Calculated properties

Task: estimate the r²SCAN result for tetragonal CaIn6 (P4/nbm).
Answer: atomization energy per atom 2.60 eV atom⁻¹, DOS at the Fermi level 0.37 per eV per atom, unrenormalised electronic heat capacity coefficient 6.09 mJ/(mol K²) and density ρ 6.32 g/cc

Task: estimate the r²SCAN result for Ba6AuIn2 (P21/c).
Answer: energy above hull (E_hull) 50 meV atom⁻¹, atomization energy per atom 2.71 eV atom⁻¹, DOS at the Fermi level 0.71 per eV per atom, unrenormalised electronic heat capacity coefficient 15.12 mJ/(mol K²), density ρ 4.71 g/cc and formation enthalpy with spin-orbit coupling -0.435 eV atom⁻¹

Task: estimate the r2SCAN+rVV10 result for monoclinic CuGaTeSe (Cc).
Answer: Cv (T = 50 K) 36.4 J/(mol K), Cv (T = 100 K) 69.2 J/(mol K), Cv (T = 200 K) 90.0 J/(mol K), Cv (T = 298 K) 95.2 J/(mol K), Cv (T = 600 K) 98.4 J/(mol K) and Cv (T = 1000 K) 99.2 J/(mol K)

Q: What does PBEsol+DMFT give for ScCo2Sn (Pm-3m)?
A: The electronic heat capacity coefficient is 16.988 mJ/(mol K²).